Computed values

When Mg2Au2Ga [P4/mbm] is calculated with r2SCAN (remark: metallic, and in good metals electrons carry most of the heat), the bulk modulus divided by modulus of rigidity is 3.21, the compressional wave velocity is 3.55 km/s, the shear wave velocity is 1.66 km/s, the average sound speed v<sub>avg</sub> is 1.87 km/s, the characteristic Debye temperature Θ is 211 K and the glass limit of κ<sub>lat</sub> is 0.55 W/m·K.
When Co<sub>6</sub>Sc<sub>12</sub>Sb [Im-3] is calculated with r2SCAN (remark: metallic, and in good metals electrons carry most of the heat), the bulk modulus divided by modulus of rigidity is 1.96, the compressional wave velocity is 5.32 km/s, the shear wave velocity is 2.93 km/s, the average sound speed v<sub>avg</sub> is 3.27 km/s, the characteristic Debye temperature Θ is 364 K and the glass limit of κ<sub>lat</sub> is 0.87 W/m·K.